Calculated properties

Calculations on Ba2InSbO6 (space group Fm-3m) with the Wannier-Mott model (on r²SCAN's masses and permittivity) yield an effective Bohr radius of the Mott-Wannier exciton of 12.5 angstrom and a Wannier-Mott exciton binding energy of 0.136 eV.